Calculated properties

We ran G0W0@r²SCAN on Al2BaTe4 (P4/nbm) (start: r²SCAN) and found that its least direct gap by G0W0 from r2SCAN is 2.88 eV and its excess of the least direct gap over the band gap by G0W0 from r2SCAN is 0.00 eV.

When Ga2SrGe2O8 (P2_1/c) (start: r²SCAN) is calculated with G0W0@r²SCAN, the least direct gap by G0W0 from r2SCAN is 6.29 eV and the excess of the least direct gap over the band gap by G0W0 from r2SCAN is 0.00 eV.

When MgLi2SiTe3Se (Pc) (start: r²SCAN) is calculated with G0W0@r²SCAN, the least direct gap by G0W0 from r2SCAN is 3.52 eV and the excess of the least direct gap over the band gap by G0W0 from r2SCAN is 0.04 eV.